Formula, Symmetry, Theory, Remark, Result
L12 TiZn3, Pm-3m, PET-OMAD-S (machine-learned potential), -, cell volume V 57.24 Å³; number of atoms in the cell 4
TiSi3O8, C2, SevenNet-0 (machine-learned potential), -, conventional cell volume (24 atoms) 435.3 Å³
In3Ga5N7Sb, Pm, PET-OMat-S (machine-learned potential), -, cell volume V (Z = 1) 260.6 Å³
NaBiHf2O6, C2/m, MACE-MPA-0 (machine-learned potential), -, cell volume (20 atoms) 352.1 Å³
AcUPO2, Cmcm, r2SCAN, -, cell volume (Z = 4) 386.2 Å³
Sr2Ta2O7, Cmc2_1, r2SCAN, -, volume of the unit cell (Z = 4) 616.0 Å³
ZrNi4Ag, F-43m, LDA, -, unit-cell volume (24 atoms) 296.4 Å³
MoAsF6, R-3, PBEsol, -, "unit cell volume (hexagonal axes, 24 atoms) 343.7 Å³"
UAs2, P4/nmm, r²SCAN+rVV10, -, unit cell volume 129.4 Å³; number of formula units Z 2
Sc2TiSiO7, Cm, PBE, -, cell volume 277.4 Å³; number of atoms in the cell 22
Ni4Cu2Ag2InSn3, Imm2, MACE-MPA-0 (machine-learned potential), -, unit cell volume 429.1 Å³; number of formula units Z 2
AgGaGeSe4, I-4, r²SCAN+rVV10, -, volume of the conventional unit cell 355.3 Å³; number of atoms in the cell 14
YbCl2, Pbca, HSE06, -, cell volume V 627.4 Å³; number of atoms in the cell 24
InP, Cmc2_1, PET-OMat-S (machine-learned potential), -, unit-cell volume 211.6 Å³; number of atoms in the cell 8
Mn2Ni2SbAs, F-43m, r2SCAN, -, unit-cell volume 1525 Å³; number of atoms in the cell 96; volume per atom 15.89 Å³
TaW4Ir5, P4/mmm, r2SCAN, -, volume of the conventional unit cell 150.7 Å³; number of formula units Z 1
NaMgBN2, I-4m2, SevenNet-0 (machine-learned potential), -, cell volume (Z = 2) 152.2 Å³
Ti2Ag, I4/mmm, HISS, -, volume of the unit cell 102.1 Å³; number of atoms in the cell 6
Cs6Au2I3Br, C2/m, r²SCAN+rVV10, -, unit-cell volume 1225 Å³; number of atoms in the cell 24
Sr4ZnIn2, R-3m, r2SCAN, -, "unit cell volume (hexagonal axes, Z = 3) 782.7 Å³; volume per atom 37.27 Å³"
LiCaP, Pnma, r²SCAN+rVV10, -, unit cell volume (Z = 4) 225.8 Å³; volume per atom 18.82 Å³
Nb4CN3, Cmmm, PBEsol, -, conventional cell volume 170.4 Å³; number of formula units Z 2
Ga3AlO6, P-1, r2SCAN, -, conventional cell volume (20 atoms) 203.4 Å³
LaYAl2O6, R32, PBEsol, -, conventional cell volume (hexagonal axes) 314.7 Å³; number of formula units Z 3
Ru2O3F, Amm2, SCAN, -, unit-cell volume 130.7 Å³; number of atoms in the cell 12; volume per atom 10.89 Å³
half-Heusler MgCuBi, F-43m, r2SCAN, -, conventional cell volume (Z = 4) 257.3 Å³; volume per atom 21.44 Å³
AlTaO4, Pc, PBEsol, -, cell volume 116.8 Å³; number of formula units Z 2
SrIrGe3, I4mm, r2SCAN, -, unit cell volume (10 atoms) 202.9 Å³
AuAgF6, R-3, PBEsol, -, "conventional cell volume (hexagonal axes, Z = 3) 402.1 Å³"
W2Si, Fddd, PBEsol, -, volume of the unit cell 686.4 Å³; number of formula units Z 16; volume per atom 14.30 Å³
Mn7Ni3, C2/m, PBEsol, not the ground state; doubtful, unit cell volume (Z = 2) 211.0 Å³
UOs2SiC, Cmcm, r2SCAN, -, unit cell volume (Z = 4) 306.2 Å³